Simulation summary

MgCd2O3 (space group Cc) was studied in r2SCAN+rVV10, where its unit cell volume (Z = 4) equals 347.1 Å³.
cubic SrZrO3 was studied in DFT-PBE, where its cell volume (Z = 1) equals 72.64 Å³.